Crystal	Symmetry	System	Functional	Result
KCu2NbS4	Ama2, #40	Zr replacing Nb	the study of a defect (r²SCAN, against HSE06's band edges)	defect's formation energy in mid-gap, under the growth that favours it 0.76 eV
beta-cadmium diphosphide	P4_32_12, #96	Cr replacing P	the study of a defect (r²SCAN, against HSE06's band edges)	defect's formation energy in mid-gap, under the growth that favours it 3.06 eV; defect's formation energy in mid-gap on its cheapest site, under the growth that favours it 3.06 eV
GaS2	P-1, #2	Zn replacing Ga	the study of a defect (r²SCAN+rVV10, against HSE06's band edges, with one trapped carrier's self-interaction removed)	defect's formation energy in mid-gap, under the growth that favours it 0.07 eV
Zn3BeSe4	P-43m, #215	Bi replacing Se	the study of a defect (r²SCAN, against HSE06's band edges)	defect's formation energy in mid-gap, under the growth that favours it 1.76 eV
Be2Si2AsP3	C2	interstitial N	the study of a defect (r²SCAN, against HSE06's band edges)	defect's formation energy in mid-gap, under the growth that favours it 3.40 eV; interstitial's formation energy in mid-gap, from its element 1.20 eV
LiAlSi2As4	Pc	In on Al's site	the study of a defect (r²SCAN, against HSE06's band edges)	defect's formation energy in mid-gap, under the growth that favours it -0.04 eV
AgPtSbS2	Cmc2_1, #36	S-site vacancy	the study of a defect (r²SCAN, against HSE06's band edges)	defect's formation energy in mid-gap, under the growth that favours it 1.12 eV
fergusonite LuNbO4	C2/c	interstitial Cu	the study of a defect (r²SCAN, against HSE06's band edges)	defect's formation energy in mid-gap, under the growth that favours it 2.29 eV; interstitial's formation energy in mid-gap, from its element 2.29 eV